Crystal  Symmetry  Theory  Modulus of rigidity [GPa]  Young's modulus [GPa]  Poisson ratio  Crystal density [g/cm³]  Bulk modulus of elasticity [GPa]  Universal anisotropy
C4H8Br4STe  P-1  r2SCAN+rVV10  5.0  13.1  0.30  3.09  10.9  1.4